First-principles data

Q: What does r2SCAN with HSE06 band edges give for lithium substituting for zinc in Mg2ZnS3 (Cc, No. 9) (remark: further charges may be stable)?
A: The (0/-) level relative to the valence band maximum is 1.01 eV and the (0/-) level's depth below the conduction band minimum is 3.09 eV.

Q: What does r2SCAN give for KIn(TeO3)2 (Pnma, No. 62)?
A: The average vibrational frequency of the potassium atoms is 130 cm-1, the average vibrational frequency of the indium atoms is 167 cm-1, the average vibrational frequency of the tellurium atoms is 180 cm-1 and the average vibrational frequency of the oxygen atoms is 409 cm-1.

Task: estimate the HSE06 result for a configurationally random alloy of Y0.754Ho0.246N (Fm-3m, No. 225) (remark: 4f levels left out).
Answer: theoretical lowest direct bandgap 1.51 eV and theoretical band-gap bowing -0.01 eV

Q: What does r2SCAN+rVV10 with HSE06 band edges give for a P2_1/m Ta2Se3(10-1) contact to R-3m AgInO2(01-12) (remark: this method failed a lab check: a barrier's change between two metals on one substrate)?
A: The Schottky barrier height for electrons is 0.128 eV and the Schottky barrier height for holes is 1.49 eV.

Task: estimate the PET-OMAD-S (machine-learned potential) result for Pb4CdTe5 (R-3m, No. 166).
Answer: bulk modulus B_0 43 GPa

Task: estimate the PBEsol+DMFT result for ZrMnO4 (P2_1/c, No. 14) (external pressure of 1.5 GPa).
Answer: theoretical band-gap energy 1.81 eV

Task: estimate the r2SCAN result for Mn2FeB2 (Cmmm, No. 65).
Answer: site-projected magnetic moment of Mn 2.20 μB, site-projected magnetic moment of Fe 2.57 μB and site-projected magnetic moment of B -0.11 μB

Q: What does r2SCAN with HSE06 band edges give for the hydrogen interstitial in AgZn2AlSe4 (I-42m, No. 121) (at the chemical potential limit most favorable to the defect)?
A: The defect formation energy at mid-gap is 1.68 eV.

Task: estimate the HSE06 result for Cl on S's site in HfP2S6 (Fdd2) (site 16b at 0.01 0.27 0.33).
Answer: (+/-) level relative to the valence band maximum 1.51 eV and (+/-) level's depth below the conduction band minimum 1.73 eV

As measured, InSb (F-43m) has a work function of 4.77 eV (300 K, photoelectric emission).
Q: What does r2SCAN+rVV10 give for the (010) surface of InSb-IV (Cmcm) (ending in In2Sb2 over InSb)?
A: The electron work function is 4.41 eV.

Task: estimate the r2SCAN result for CaSi2 (I41/amd).
Answer: reflectivity (450 nm) 40 %, reflectivity (550 nm) 41 %, reflectivity (633 nm) 55 % and reflectivity (650 nm) 58 %

Task: estimate the r2SCAN result for Y2ZrNi9 (R-3m).
Answer: Bader volume averaged over Y sites 14.0 Å^3, Bader volume averaged over Zr sites 14.4 Å^3 and Bader volume averaged over Ni sites 13.6 Å^3